{"formula": "InLa₂Te", "sg": "Pmmm", "xc": "r2SCAN+rVV10", "number of 5d electrons per lanthanum atom in filled states": 2.1, "band center ε_5d − EF of occupied La states [eV]": -1.84, "number of 4f electrons per lanthanum atom in filled states": 0.1, "band center ε_4f − EF of occupied La states [eV]": -1.63, "number of 5s electrons per indium atom in filled states": 1.3, "band center ε_5s − EF of occupied In states [eV]": -4.95}
{"formula": "MnOF", "sg": "P4₁2₁2", "xc": "r2SCAN+U", "magnetic moment at the Mn site [μ_B]": 3.41, "magnetic moment at the O site [μ_B]": -0.05, "magnetic moment at the F site [μ_B]": 0.07}
{"formula": "scandium oxyfluoride", "sg": "P2₁/c", "xc": "r2SCAN", "static dielectric constant": 12}
{"formula": "HfRuP", "sg": "P-62m", "case": "spin-orbit: if heavy", "lab value": "superconducting temperature 13 K (hexagonal Fe2P type)", "xc": "Eliashberg theory (on r2SCAN's linear response, with PBEsol's spin-orbit correction)", "isotropic Eliashberg Tc [K]": 16.2, "anisotropic Eliashberg Tc (r2SCAN, with any spin-orbit correction) [K]": 17.6, "electron-phonon interaction constant λ": 1.51, "logarithmic average phonon frequency ω_log in r2SCAN, including any spin-orbit correction [meV]": 12.8, "r2SCAN electronic specific heat coefficient γ, including any spin-orbit correction [mJ/(mol K²)]": 12.83, "clean-limit London penetration depth (r2SCAN, with any spin-orbit correction) [nm]": 104}
{"formula": "SnCeK₂Se₄", "sg": "P2/m", "xc": "r2SCAN+rVV10", "calculated band-gap energy [eV]": 0.3}
{"formula": "wurtzite gallium nitride", "case": "substitutional Hf impurity at the Ga site, in the growth that favours it most", "xc": "r2SCAN with HSE06 band edges", "remark": "further charges may be stable", "formation energy in the +1 charge state with the Fermi level at the valence band maximum [eV]": -1.25, "formation energy in the 0 charge state with the Fermi level at the valence band maximum [eV]": 1.92}
{"formula": "fluorite-type radium fluoride", "xc": "HSE06", "calculated band-gap energy [eV]": 7.9}
{"formula": "ScSbTe₃", "sg": "C2/c", "case": "(100) face", "xc": "r2SCAN+rVV10", "γ_surf [J m-2]": 0.3}
{"formula": "NpTlI₆", "sg": "C2/m", "xc": "r2SCAN+rVV10", "in-plane electron effective mass [mₑ]": 4.0, "m*_DOS (electrons) [mₑ]": 3.6, "effective density of states in the conduction band at room temperature [per cm³]": 1.7e+20, "energy distance to the next-lowest conduction band with the same spin orientation [eV]": 0.10, "effective mass of holes [mₑ]": 1.2, "hole eff. mass (in-plane) [mₑ]": 1.0}
{"formula": "Ni₂FeTi₃", "sg": "P4/mmm", "xc": "r2SCAN", "C11 [GPa]": 210, "C12 [GPa]": 104, "C13 [GPa]": 136, "C33 [GPa]": 218, "C44 [GPa]": 51.8, "C66 [GPa]": 59.6}
{"formula": "Ti2Co3NiAl10", "sg": "Amm2", "case": "-1.6% uniaxial strain along [010]", "xc": "r2SCAN", "distance from Al to its farthest first-shell neighbor [angstrom]": 3.017, "mean ε_trans [%]": 0.316}
{"formula": "AuAg₆Mg", "sg": "P4/mmm", "xc": "r2SCAN", "calculated band gap including spin-orbit coupling [eV]": 0.00}
{"formula": "In₂AgCa₃", "sg": "P4/mmm", "xc": "PET-OMAD-S (machine-learned potential)", "remark": "without LO-TO splitting", "ω_max(Γ) [cm^-1]": 177}
{"formula": "ZrMg₃", "sg": "P4/nmm", "xc": "r2SCAN", "formation energy from the elements [eV atom⁻¹]": 0.0}
{"formula": "Sn₃Sr", "sg": "I4/mmm", "xc": "r2SCAN", "formation energy from the elements [eV atom⁻¹]": -0.4}
{"formula": "gold monosulfide", "sg": "C2/m", "xc": "HSE06 with spin–orbit coupling", "600 K conductivity-to-relaxation-time ratio (undoped) [×10¹⁸ per Ω m s]": 0.00063, "900 K conductivity-to-relaxation-time ratio (undoped) [×10¹⁸ per Ω m s]": 0.029}